Within r²SCAN+rVV10, the (011) surface of Er6CoTe2 (Amm2) is found to have an electron work function of 3.1 eV. Ca6As2Se3 (C2/m, #12) was studied in DFT (r2SCAN), where its calculated smallest valence-to-conduction band separation at the same k-point equals 1.19 eV. Ga2Pu(10-11) (P6/mmm, #191) (outermost layer Ga, subsurface Pu) was studied in DFT (r2SCAN), where its electron work function equals 3.6 eV. InBaP(100) (Pnma, #62) (7.6 Å film) was studied in optB88-vdW (remark: doubtful: it includes the strain energy of another functional's geometry), where its surface energy γ equals 0.9 J/m2. Within DFT (PBEsol), Cd3MgTe4 (P-4m2, #115) (on the lattice of MgZn3Te4) is found to have a mean distance to the closest neighbouring atom of 2.662 angstrom and a ⟨dNN⟩ (Cd site, 4-fold coordination) of 2.680 angstrom. PbSn3S8 (P422, #89) was studied in DFT (PBEsol), where its compression modulus equals 60 GPa. Within r²SCAN+rVV10, Cs3RbK2Bi2 (P3m1) (remark: without LO-TO splitting) is found to have a top zone-centre optical mode of 113 cm^-1. SnIn4 (C2/m, #12) was studied in DFT (r2SCAN) (remark: elastically unstable), where its C44 equals 2.4 GPa, its C55 equals 4.4 GPa, its C66 equals 4.8 GPa, its C15 equals 0.9 GPa, its C25 equals 2.2 GPa and its C35 equals -3.4 GPa. ZnCa2Sr (P4/mmm, #123) was studied in r²SCAN+rVV10, where its V/N equals 36 Å3/atom. Within the study of doping limits (r²SCAN, against HSE06's band edges), ZrLu2O5 (Cmcm, #63) is found to have an n-type doping limit (E_CBM − EF) of 0.83 eV and an EF − EV at the p-type doping limit of 2.10 eV. cobalt digermanide (CoGe2) (P42/mnm, #136) (+1% biaxial strain in the (001) plane) was studied in PET-OMat-S (machine-learned potential), where its energy difference ΔE with respect to the unstrained lattice equals 2.108 meV atom⁻¹ and its direction-averaged in-plane stress σip (positive for tension) equals 1.940 GPa. Within r²SCAN and r²SCAN+rVV10, zinc blende magnesium selenide is found to have an optical refractive index of 2.059. When MgSe (phase not stated) is measured, the refractive index is 2.44 (at 589 nm). Al4PtIrSc2 (Amm2, #38) was studied in DFT (r2SCAN), where its C11 equals 160 GPa, its C12 equals 112 GPa, its C13 equals 78.6 GPa, its C22 equals 211 GPa, its C23 equals 81.8 GPa and its C33 equals 200 GPa. Sc3Mn3Se8 (R-3m, #166) was studied in DFT (r2SCAN), where its 3d orbital population per Mn atom (occupied states) equals 5.3, its band center ε_3d − E_VBM of occupied Mn states equals -3.04 eV, its 3d orbital population per Sc atom (occupied states) equals 1.6, its 4p orbital population per Se atom (occupied states) equals 4.9 and its band center ε_4p − E_VBM of occupied Se states equals -2.48 eV. Sr5Ge2N6 (C2/c, #15) was studied in DFT (r2SCAN), where its ε∞ equals 5.21, its ε0 − ε∞ equals 19.5, its optical refractive index equals 2.28, its birefringence equals 0.019, its sub-gap reflectivity R equals 0.153 and its clamped-ion polarisability equals 31.7 Å³ per formula unit. Within r²SCAN+rVV10, SnS2O6F2 (P21/c, #14) is found to have a C46 of 2.4 GPa.